compound; space group; system; functional; result
cesium palladium fluoride CsPd2F5; No. 74; -; r²SCAN; "rms displacement along one axis at 298 K (Cs) 0.155 Å; rms displacement along one axis at 298 K (Pd) 0.108 Å; rms displacement along one axis at 298 K (F) 0.151 Å"
RbTmO2; R-3m; Mg on Tm's site; r2SCAN with HSE06 band edges; "unpaired electrons outside 4f shells (charge +1) 0.00; unpaired electrons outside 4f shells (charge 0) 1; unpaired electrons outside 4f shells (charge -1) 0.00"
Fr2SbI5; No. 107; 121Sb Mössbauer parameters; r2SCAN+rVV10; "isomer shift against InSb (Sb) -6.80 mm/s; quadrupole coupling (Sb) 4.11 mm/s; field gradient Vzz (Sb) -9.37 ×10²¹ V/m²; field gradient's asymmetry (Sb) 0.00"
Cu2BeSnTe4; I-4; -; AMSET without the carriers' screening of phonons (r2SCAN's bands fitted to HSE06's, with spin-orbit coupling); "Seebeck coefficient with 10¹⁹ electrons per cm³ at 600 K by AMSET -330 μV/K; rate at which polar phonons scatter electrons in the pure crystal at 600 K 21.7 per ps"
SrCo2In9; P6/mmm; -; r²SCAN; "interband ε2 (3 eV) 19; interband ε2 (5 eV) 4.6"
manganese titanium selenide MnTi3Se6; No. 148; -; HSE06; calculated least direct gap 0.90 eV
Bi6CdS8I4; No. 2; -; r2SCAN+rVV10; "mean Bader charge (Bi) 1.31 e; mean Bader charge (Cd) 1.03 e; mean Bader charge (S) -0.87 e; mean Bader charge (I) -0.48 e"
C14H10ClNO6; No. 2; -; r2SCAN+rVV10 shifted to the HSE06 gap; "onset of direct absorption at 1 per μm 4.18 eV; calculated onset above band gap 0.02 eV; onset of direct absorption at 10 per μm 4.23 eV; direct absorption at 589 nm 0.00 per μm; efficiency of an ideal solar cell 0.5 μm thick by direct absorption 0.0 %"
YPt2GaGe; P4/nmm; -; r²SCAN; states at Fermi level with spin-orbit coupling 0.51 per eV per atom
intermetallic CuZn3; No. 194; -; r²SCAN; "elastic constant (C11) 180 GPa; elastic constant (C12) 82.8 GPa; elastic constant (C13) 76.4 GPa; elastic constant (C33) 219 GPa; elastic constant (C44) 62.9 GPa"
olivine Er2ZnS4; -; -; r²SCAN; "bulk over shear modulus 2.30; longitudinal sound speed 4.66 km/s; transverse sound speed 2.45 km/s; mean sound speed 2.74 km/s; Debye temperature 285 K; minimum lattice thermal conductivity 0.65 W/(m K)"
lead tin sulfide Pb5SnS6; No. 164; -; r²SCAN; lowest optical phonon at the zone centre (negative if imaginary) -38.24 cm⁻¹
lanthanum nickel iridium germanide LaNiIrGe2; No. 119; -; r²SCAN; "states at the Fermi level per eV per atom of its element (La 5d) 0.57; states at the Fermi level per eV per atom of its element (La 4f) 0.076; states at the Fermi level per eV per atom of its element (Ni 3d) 0.34; states at the Fermi level per eV per atom of its element (Ir 5d) 0.39; states at the Fermi level per eV per atom of its element (Ge 4s) 0.032; states at the Fermi level per eV per atom of its element (Ge 4p) 0.22"
barium hexafluoroantimonate (BaSb2F12); No. 2; interstitial fluorine, at the defect's most favorable μ limit; r2SCAN+rVV10 with HSE06 band edges; "formation energy with Fermi level at valence band top (charge +1) 0.55 eV; formation energy with Fermi level at valence band top (charge 0) 2.46 eV; formation energy with Fermi level at valence band top (charge -1) 5.46 eV"
BaSi0.875Ge0.125O3; P212121; random alloy; r²SCAN; formation energy -3.13 eV/atom
gallium titanium nitride GaTi3N2; No. 194; (10-10) surface plane; r²SCAN; surface energy 1.69 J/m2